Task: estimate the MACE-MPA-0 (machine-learned potential) result for Sr3Ti2GeO9 (P-3m1).
Answer: lowest optical phonon at the zone centre (negative if imaginary) 102.5 cm⁻¹

Q: What does DFT-HSE06 give for tetragonal ZnPdLa<sub>2</sub>As<sub>2</sub>O<sub>2</sub> (P-4m2, no. 115)?
A: The lowest optical phonon at the zone centre (negative if imaginary) is 59.45 cm⁻¹.

Q: What does DFT (LDA) give for triclinic SeTe<sub>2</sub> (P1, no. 1) (remark: doubtful: the cells may differ in a second way, such as a distortion that only some of them made, so their differences needn't come from the stated change)?
A: The lowest optical phonon at the zone centre (negative if imaginary) is 49.56 cm⁻¹.

Task: estimate the DFT-r2SCAN result for tetragonal In<sub>2</sub>GeTe (I-42d, no. 122).
Answer: lowest optical phonon at the zone centre (negative if imaginary) 41.29 cm⁻¹

Task: estimate the DFT-r2SCAN result for cubic CoCr<sub>2</sub> (Fd-3m, no. 227) (under biaxial strain of -1.5% in the (111) plane, other dimensions fixed).
Answer: lowest optical phonon at the zone centre (negative if imaginary) 141.0 cm⁻¹

Task: estimate the r2SCAN+D3(BJ)-ATM result for rhombohedral GaLuF<sub>6</sub> (R-3, no. 148).
Answer: lowest optical phonon at the zone centre (negative if imaginary) 118.0 cm⁻¹, mean electronic relative permittivity 2.154, long-wavelength refractive index (mean over directions) 1.468 and birefringence (extraordinary less ordinary index) 0.011

Task: estimate the DFT-PBEsol result for tetragonal HfCaN<sub>2</sub> (I4<sub>1</sub>/amd, no. 141).
Answer: lowest optical phonon at the zone centre (negative if imaginary) -180.9 cm⁻¹

Q: What does MACE-MPA-0 (machine-learned potential) give for rhombohedral YMn2Cu (#160) (on the lattice of YMn2Zn)?
A: The lowest optical phonon at the zone centre (negative if imaginary) is 96.92 cm⁻¹.

Q: What does vdW-DF2 give for Sn2SiGe5 (Cm)?
A: The lowest optical phonon at the zone centre (negative if imaginary) is 44.64 cm⁻¹.

Q: What does DFT-PBEsol give for orthorhombic ordered Cd<sub>0.75</sub>Hg<sub>0.25</sub>S<sub>0.75</sub>Te<sub>0.25</sub> (Pmm2, no. 25)?
A: The lowest optical phonon at the zone centre (negative if imaginary) is 19.65 cm⁻¹.

Task: estimate the DFT-PBEsol result for hexagonal CdCaAsH (P6<sub>3</sub>mc, no. 186) (in the unit cell of CaCdPH).
Answer: lowest optical phonon at the zone centre (negative if imaginary) 65.85 cm⁻¹, mean electronic relative permittivity 9.590 and long-wavelength refractive index (mean over directions) 3.097

Task: estimate the DFT-PBEsol result for orthorhombic TiLi<sub>2</sub>Se<sub>3</sub> (Imm2, no. 44).
Answer: lowest optical phonon at the zone centre (negative if imaginary) 51.59 cm⁻¹, mean electronic relative permittivity 5.699 and long-wavelength refractive index (mean over directions) 2.387

Q: What does DFT-PBEsol give for monoclinic Mg<sub>2</sub>Zn<sub>4</sub>Se<sub>4</sub>TeS (Cm, no. 8)?
A: The lowest optical phonon at the zone centre (negative if imaginary) is 38.03 cm⁻¹.

Q: What does HSE06+D3(BJ) give for HfZrSnS6 (R3) (at 1 GPa)?
A: The lowest optical phonon at the zone centre (negative if imaginary) is 53.24 cm⁻¹.

Q: What does DFT (LDA) give for hexagonal ordered RbAgSe<sub>0.5</sub>Te<sub>0.5</sub> (P-6m2, no. 187) (biaxial ε<sub>∥</sub> = -1%, (10-10) plane)?
A: The lowest optical phonon at the zone centre (negative if imaginary) is 42.44 cm⁻¹.

Q: What does DFT-r2SCAN give for monoclinic VAlGaInAs<sub>4</sub> (Pm, no. 6)?
A: The lowest optical phonon at the zone centre (negative if imaginary) is 45.77 cm⁻¹.